Calculated properties

compound	space group	theory	result
Y$_2$AuAl	Fm$\bar{3}$m	r2SCAN meta-GGA	volume of the unit cell (Z = 4) 379.7 Å³
Ca$_8$Mn$_{15}$CoP$_{16}$	P1	r2SCAN meta-GGA	volume of the unit cell 771.6 Å³; number of atoms in the cell 40
GaSbTe	Pnma	r²SCAN+rVV10	volume of the unit cell (Z = 4) 375.0 Å³; volume per atom 31.25 Å³
LiTaCo2H6	Fm-3m	r2SCAN meta-GGA	volume of the unit cell (Z = 4) 266.8 Å³; volume per atom 6.670 Å³
Na$_9$SbP$_2$	Immm	PET-MAD-S 1.6 (machine-learned potential)	volume of the unit cell 537.4 Å³; number of formula units Z 2
NdAsSe	Pnma	r²SCAN+rVV10	volume of the unit cell (12 atoms) 288.8 Å³; volume per atom 24.07 Å³
Cs$_3$Bi$_2$I$_6$Cl$_3$	P$\bar{3}$m1	PBE+D3	volume of the unit cell 589.7 Å³; number of atoms in the cell 14
rock-salt LaP	Fm$\bar{3}$m	B3LYP	volume of the unit cell (8 atoms) 230.6 Å³